rhombohedral chromium(III) carbodiimide (Cr2(CN2)3) in R-3c, no. 167 by r2SCAN meta-GGA => cell volume V (hexagonal axes) 731.9 Å³, number of formula units Z 6